When O<sub>3</sub>PRb (space group P2<sub>1</sub>/c) is calculated with r2SCAN with spin–orbit coupling, the hole-band spin splitting is 0.00 meV, the valence-band spin-splitting coefficient α is 0.00 eV Å, the magnitude of the conduction-band spin splitting is 0.00 meV and the conduction-band spin-splitting coefficient α is 0.00 eV Å.
When ordered Mg<sub>0.5</sub>Cd<sub>0.5</sub>In<sub>2</sub>S<sub>4</sub> (space group R3m) is calculated with r2SCAN with spin–orbit coupling, the hole-band spin splitting is 4 meV and the magnitude of the conduction-band spin splitting is 0.00 meV.
When C<sub>15</sub>H<sub>13</sub>FN<sub>2</sub>O (space group C2) is calculated with r2SCAN with spin–orbit coupling, the hole-band spin splitting is 0.00 meV and the magnitude of the conduction-band spin splitting is 0.00 meV.
When NbO<sub>8</sub>P<sub>2</sub>Rb (space group P2<sub>1</sub>/c) is calculated with r2SCAN with spin–orbit coupling, the hole-band spin splitting is 0.00 meV, the valence-band spin-splitting coefficient α is 0.00 eV Å, the magnitude of the conduction-band spin splitting is 0.00 meV and the conduction-band spin-splitting coefficient α is 0.00 eV Å.